{"formula": "amorphous 51HfO₂-30SrO-19ZrO₂ (mol%)", "xc": "r2SCAN+rVV10", "remark": "a learned potential made the glass; this method failed its lab check; its conductivities tend to be low", "κ_AF at 100 K [W m⁻¹ K⁻¹]": 0.387, "κ_AF at 150 K [W m⁻¹ K⁻¹]": 0.515, "κ_AF at 200 K [W m⁻¹ K⁻¹]": 0.606, "κ_AF at 250 K [W m⁻¹ K⁻¹]": 0.671, "κ_AF at 400 K [W m⁻¹ K⁻¹]": 0.772, "κ_AF at 500 K [W m⁻¹ K⁻¹]": 0.803}
{"formula": "K3BrCl2F6", "sg": "C2/m", "xc": "LDA", "remark": "doubtful: it includes the strain energy of another functional's geometry", "formation energy per atom [eV atom⁻¹]": -1.9}